Calculated properties

## strontium tungsten oxide (Sr3W2O9) (space group C2/c), Fe interstitial defect
r2SCAN results
interstitial iron binding energy: -3.27 eV
volume change on inserting one Fe atom: 18.3 Å^3
change in total magnetic moment of the cell on adding one Fe atom: 2 Bohr magnetons